CsCeCdSe3 [Cmcm] by r2SCAN+rVV10 => mean electron mass 23.00 electron masses